First-principles data

With DFT-PBEsol, we obtain for NiSc (#221) an average linear thermal expansion coefficient at 300 K of 12.22 ppm/°C, a Grüneisen γ(300 K) of 1.661, a heat capacity at 300 K under constant pressure of 49.02 J/(mol K) and a S(298.15 K) of 69.20 J/(mol K).
Calculations on C15 Pd2Eu with DFT-r2SCAN yield an energy above the hull (EAH) of 0.0 meV per atom, a cohesive energy of 4.21 eV atom⁻¹, a total density of states (TDOS) at E_F of 0.62 per eV per atom, a band value of the electronic specific heat coefficient of 4.38 mJ/(mol K²) and a mass per unit volume of 10.36 g/cc.
Calculations on V2CP MAX phase (#194) with r2SCAN+DMFT at 600 K with a fixed double counting yield a magnetic-ion character at the poorer band edge in DMFT, set to 0 if gapless or if a wide band determines the gap of 0.00 % and an electronic heat capacity coefficient by DMFT of 4.60 mJ/(mol K²).
Calculations on GaZnY (#44) with DFT-r2SCAN yield an energy above the hull (EAH) of 38 meV per atom, a cohesive energy of 3.45 eV atom⁻¹, a total density of states (TDOS) at E_F of 0.57 per eV per atom, a band value of the electronic specific heat coefficient of 3.99 mJ/(mol K²) and a mass per unit volume of 6.18 g/cc.
Calculations on Co2CaAs2 (#139) (at the lattice parameters of YCo2As2) with PBEsol+DMFT yield an electronic heat capacity coefficient of 28.200 mJ/(mol K²).
Calculations on RhAlO3 (#194) with r2SCAN, harmonic yield an edge wavenumber ratio ν_high/ν_low for the first gap in the r2SCAN lattice vibration spectrum (1 in the absence of a gap) of 1, a zero-point energy (r2SCAN) of 87.2 meV per atom and a lattice vibrational entropy (r2SCAN, T = 298 K) of 61.0 J/(mol K).
With DFT-r2SCAN, we obtain for Rh4Sb (I4/m) an energy above the hull (EAH) of 60 meV per atom, a cohesive energy of 5.03 eV atom⁻¹, a total density of states (TDOS) at E_F of 1.17 per eV per atom, a band value of the electronic specific heat coefficient of 13.85 mJ/(mol K²), a mass per unit volume of 11.94 g/cc and an E_form (SOC) of -0.161 eV atom⁻¹.
Calculations on Nb5S8 (#12) with r2SCAN+rVV10 yield an energy above the hull (EAH) of 40 meV per atom, a cohesive energy of 5.80 eV atom⁻¹, a total density of states (TDOS) at E_F of 0.26 per eV per atom, a band value of the electronic specific heat coefficient of 8.1 mJ/(mol K²) and a mass per unit volume of 5.05 g/cc.
With r2SCAN+rVV10, we obtain for Sn4SbTe5 (#87) an energy above the hull (EAH) of 53 meV per atom, a cohesive energy of 3.11 eV atom⁻¹, a total density of states (TDOS) at E_F of 0.47 per eV per atom, a band value of the electronic specific heat coefficient of 11.0 mJ/(mol K²), a mass per unit volume of 6.52 g/cc and an E_form (SOC) of -0.187 eV atom⁻¹.
With PBEsol+DMFT, we obtain for Pt3RhLa2Ge4 (#115) an electronic heat capacity coefficient of 13.18 mJ/(mol K²).
With r2SCAN+rVV10, we obtain for Bi6ThCe2Ba3 (#12) an energy above the hull (EAH) of 58 meV per atom, a cohesive energy of 4.12 eV atom⁻¹, a total density of states (TDOS) at E_F of 0.29 per eV per atom, a band value of the electronic specific heat coefficient of 8.3 mJ/(mol K²), a mass per unit volume of 7.73 g/cc and an E_form (SOC) of -1.064 eV atom⁻¹.
With DFT-r2SCAN, we obtain for filled skutterudite LaRu4As12 (Im-3) an energy above the hull (EAH) of 0.0 meV per atom, a cohesive energy of 4.30 eV atom⁻¹, a total density of states (TDOS) at E_F of 0.40 per eV per atom, a band value of the electronic specific heat coefficient of 16.0 mJ/(mol K²) and a mass per unit volume of 7.68 g/cc.
Calculations on ScLa3O6 (#148) with first-order quasi-harmonic phonons in HSE06 (with r2SCAN's k-mesh correction) yield a K_R (300 K, HSE06) of 126.2 GPa, a HSE06 mean CLTE, 300 K to 1000 K of 8.8 ppm/°C, a coefficient of linear thermal expansion α_L at 300 K, averaged over directions (HSE06 hybrid functional) of 7.8 ppm/°C, an average Grüneisen parameter at 300 K (HSE06) of 1.42, a constant-pressure heat capacity C_p at 300 K (HSE06) of 213 J/(mol K) and a HSE06-calculated thermal pressure slope α_V·K_T at 300 K of 3.01 MPa/K.
Calculations on VHf3C4 (#47) with PBEsol+DMFT yield an electronic heat capacity coefficient of 6.736 mJ/(mol K²).
Calculations on BaCaZn2Ga2 (P-3m1) with DFT-r2SCAN yield an energy above the hull (EAH) of 0.0 meV per atom, a cohesive energy of 2.58 eV atom⁻¹, a total density of states (TDOS) at E_F of 0.37 per eV per atom, a band value of the electronic specific heat coefficient of 5.28 mJ/(mol K²) and a mass per unit volume of 5.11 g/cc.
With DFT-r2SCAN, we obtain for Ni2Sc6Te (#71) an energy above the hull (EAH) of 87 meV per atom, a cohesive energy of 4.42 eV atom⁻¹, a total density of states (TDOS) at E_F of 0.66 per eV per atom, a band value of the electronic specific heat coefficient of 13.95 mJ/(mol K²), a mass per unit volume of 4.56 g/cc and an E_form (SOC) of -0.451 eV atom⁻¹.
With PBEsol+DMFT, we obtain for Sn2VS2Se4 (#156) an electronic heat capacity coefficient of 87.102 mJ/(mol K²).
With DFT-r2SCAN, we obtain for InZn4Au3Ba2 (#115) an energy above the hull (EAH) of 36 meV per atom, a cohesive energy of 2.76 eV atom⁻¹, a total density of states (TDOS) at E_F of 0.51 per eV per atom, a band value of the electronic specific heat coefficient of 11.9 mJ/(mol K²), a mass per unit volume of 8.89 g/cc and an E_form (SOC) of -0.506 eV atom⁻¹.
With DFT-r2SCAN, we obtain for Cu9Al4 with Ni on 12 of 36 Cu sites (remark: it fails the test of stability) a relative volume of formation of -5.07 %, a Δ_fH of -0.322 eV/atom and a formation energy relative to competing phases of 0.052 eV/atom.
With DFT-r2SCAN, we obtain for Au2Sr2Ba (#127) an energy above the hull (EAH) of 48 meV per atom, a cohesive energy of 3.13 eV atom⁻¹, a total density of states (TDOS) at E_F of 0.61 per eV per atom, a band value of the electronic specific heat coefficient of 7.15 mJ/(mol K²), a mass per unit volume of 6.98 g/cc and an E_form (SOC) of -0.636 eV atom⁻¹.
Calculations on CsCoF3 (C2/m) with r2SCAN+U yield a constant-volume heat capacity at 50 K of 33.0 J/(mol K), a constant-volume heat capacity at 100 K of 67.5 J/(mol K), a constant-volume heat capacity at 200 K of 101.0 J/(mol K), a constant-volume heat capacity at 298 K of 112.5 J/(mol K), a constant-volume heat capacity at 600 K of 121.5 J/(mol K) and a constant-volume heat capacity at 1000 K of 123.5 J/(mol K).
With DFT-r2SCAN, we obtain for Au2Al with Ni substituted for 2 of the 16 Au atoms and Zn for 2 of the 8 Al atoms a relative volume of formation of -3.58 %, a Δ_fH of -0.296 eV/atom and a formation energy relative to competing phases of 0.025 eV/atom.
Calculations on HfTe4 (P4/mcc) with r2SCAN, quasi-harmonic to first order, at constant pressure, with the electrons' part, if any yield a C_P (r²SCAN, T = 300 K) of 123.5 J/(mol K).
With r2SCAN+rVV10, we obtain for Ta2FeSe5 (#63) an energy above the hull (EAH) of 19 meV per atom, a cohesive energy of 5.17 eV atom⁻¹, a total density of states (TDOS) at E_F of 0.09 per eV per atom, a band value of the electronic specific heat coefficient of 1.60 mJ/(mol K²), a mass per unit volume of 7.59 g/cc and an E_form (SOC) of -0.778 eV atom⁻¹.